* AgS2 (space group P2/c): r2SCAN energy above hull 72 meV/atom, cohesive energy 2.93 eV/atom, states at Fermi level 0.15 per eV per atom, unenhanced Sommerfeld coefficient 1.05 mJ/(mol K²), density 4.55 g/cm³
* FePd₁₅Sn₄ (space group P4/mmm): r2SCAN energy above hull 11 meV/atom, cohesive energy 4.38 eV/atom, states at Fermi level 0.39 per eV per atom, unenhanced Sommerfeld coefficient 18.4 mJ/(mol K²), density 11.25 g/cm³, formation energy with spin-orbit coupling -0.416 eV/atom
* CaEuAuAs (space group F-43m): r2SCAN energy above hull 72 meV/atom, cohesive energy 3.75 eV/atom, states at Fermi level 0.06 per eV per atom, unenhanced Sommerfeld coefficient 0.56 mJ/(mol K²), density 7.82 g/cm³, formation energy with spin-orbit coupling -1.106 eV/atom
* Ni₂RhGe (space group P2₁): r2SCAN energy above hull 71 meV/atom, cohesive energy 4.90 eV/atom, states at Fermi level 0.83 per eV per atom, unenhanced Sommerfeld coefficient 7.84 mJ/(mol K²), density 10.06 g/cm³
* HfGaAl (space group Cmmm): r2SCAN energy above hull 51 meV/atom, cohesive energy 4.73 eV/atom, states at Fermi level 0.27 per eV per atom, unenhanced Sommerfeld coefficient 1.92 mJ/(mol K²), density 8.85 g/cm³, formation energy with spin-orbit coupling -0.464 eV/atom
* BaAg2As2 (space group I4/mmm): r2SCAN energy above hull 17 meV/atom, cohesive energy 3.28 eV/atom, states at Fermi level 0.31 per eV per atom, unenhanced Sommerfeld coefficient 3.65 mJ/(mol K²), density 7.09 g/cm³
* La5CoSn2 (space group Pbam): r2SCAN energy above hull 0.0 meV/atom, cohesive energy 4.46 eV/atom, states at Fermi level 0.45 per eV per atom, unenhanced Sommerfeld coefficient 8.40 mJ/(mol K²), density 6.48 g/cm³, formation energy with spin-orbit coupling -0.598 eV/atom
* BaAg2GaSn (space group Imm2): r2SCAN energy above hull 34 meV/atom, cohesive energy 3.15 eV/atom, states at Fermi level 0.33 per eV per atom, unenhanced Sommerfeld coefficient 3.95 mJ/(mol K²), density 7.15 g/cm³, formation energy with spin-orbit coupling -0.379 eV/atom
* HfZrTiNi₂Pd₂As₄ (space group Pm): r2SCAN energy above hull 27 meV/atom, cohesive energy 4.97 eV/atom, states at Fermi level 0.16 per eV per atom, unenhanced Sommerfeld coefficient 4.2 mJ/(mol K²), density 8.64 g/cm³, formation energy with spin-orbit coupling -0.814 eV/atom
* Ba₂Mg₃Ga₂ (space group C2/m): r2SCAN energy above hull 60 meV/atom, cohesive energy 2.39 eV/atom, states at Fermi level 0.50 per eV per atom, unenhanced Sommerfeld coefficient 8.26 mJ/(mol K²), density 3.88 g/cm³
* Sc₄Si₂C (space group C2/m): r2SCAN energy above hull 96 meV/atom, cohesive energy 5.43 eV/atom, states at Fermi level 0.42 per eV per atom, unenhanced Sommerfeld coefficient 7.00 mJ/(mol K²), density 3.37 g/cm³
* YCrB₄ (space group Pbam): r2SCAN energy above hull 0.0 meV/atom, cohesive energy 6.10 eV/atom, states at Fermi level 0.04 per eV per atom, unenhanced Sommerfeld coefficient 0.54 mJ/(mol K²), density 5.18 g/cm³ [measured: density 5.14 g/cm³ (YCrB4 type)]
* Ru₆ZnSi₅ (space group Immm): r2SCAN energy above hull 0.0 meV/atom, cohesive energy 5.81 eV/atom, states at Fermi level 0.21 per eV per atom, unenhanced Sommerfeld coefficient 6.0 mJ/(mol K²), density 9.04 g/cm³
* CaYTe2 (space group R-3m): r²SCAN+rVV10 energy above hull 29 meV/atom, cohesive energy 4.62 eV/atom, states at Fermi level 0.42 per eV per atom, unenhanced Sommerfeld coefficient 3.92 mJ/(mol K²), density 5.30 g/cm³, formation energy with spin-orbit coupling -1.714 eV/atom
* YPt₇Sb₂ (space group I4/mmm): r2SCAN energy above hull 12 meV/atom, cohesive energy 5.53 eV/atom, states at Fermi level 0.27 per eV per atom, unenhanced Sommerfeld coefficient 6.4 mJ/(mol K²), density 15.24 g/cm³, formation energy with spin-orbit coupling -0.581 eV/atom
* Mg2RhHg2 (space group I4/mmm): r2SCAN energy above hull 12 meV/atom, cohesive energy 2.27 eV/atom, states at Fermi level 0.33 per eV per atom, unenhanced Sommerfeld coefficient 3.85 mJ/(mol K²), density 9.76 g/cm³, formation energy with spin-orbit coupling -0.327 eV/atom
* Tm₂Mn₃Si₅ (space group P4/mnc): r2SCAN energy above hull 0.0 meV/atom, states at Fermi level 0.42 per eV per atom, unenhanced Sommerfeld coefficient 9.9 mJ/(mol K²), density 7.09 g/cm³, net moment without 4f moments 1.68 μB per formula unit
* La₂Rh₃PtSn₄ (space group P-4m2): r2SCAN energy above hull 32 meV/atom, cohesive energy 5.13 eV/atom, states at Fermi level 0.73 per eV per atom, unenhanced Sommerfeld coefficient 17.3 mJ/(mol K²), density 9.45 g/cm³, formation energy with spin-orbit coupling -0.828 eV/atom
* Ti₂IrCu (space group P4/mmm): r2SCAN energy above hull 29 meV/atom, cohesive energy 5.66 eV/atom, states at Fermi level 0.85 per eV per atom, unenhanced Sommerfeld coefficient 8.00 mJ/(mol K²), density 10 g/cm³, formation energy with spin-orbit coupling -0.559 eV/atom
* MgRu₄Si₃ (space group P4/mmm): r2SCAN energy above hull 0.0 meV/atom, cohesive energy 5.69 eV/atom, states at Fermi level 0.41 per eV per atom, unenhanced Sommerfeld coefficient 7.84 mJ/(mol K²), density 8.38 g/cm³
* V₁₂Sn₃P (space group Pmmm): r2SCAN energy above hull 61 meV/atom, cohesive energy 4.56 eV/atom, states at Fermi level 0.77 per eV per atom, unenhanced Sommerfeld coefficient 29.3 mJ/(mol K²), density 7.12 g/cm³, formation energy with spin-orbit coupling -0.234 eV/atom
* CoPd₄Zn₅ (space group P4/mmm): r2SCAN energy above hull 34 meV/atom, cohesive energy 3.31 eV/atom, states at Fermi level 0.33 per eV per atom, unenhanced Sommerfeld coefficient 7.7 mJ/(mol K²), density 9.96 g/cm³
* CaYPd₂Al₄ (space group Amm2): r2SCAN energy above hull 12 meV/atom, cohesive energy 4.36 eV/atom, states at Fermi level 0.46 per eV per atom, unenhanced Sommerfeld coefficient 8.72 mJ/(mol K²), density 4.81 g/cm³
* lithium rhodate(IV) (Li2RhO3) (space group Fddd): r2SCAN energy above hull 0.0 meV/atom, cohesive energy 4.44 eV/atom, states at Fermi level 0.42 per eV per atom, unenhanced Sommerfeld coefficient 6.00 mJ/(mol K²), density 5.16 g/cm³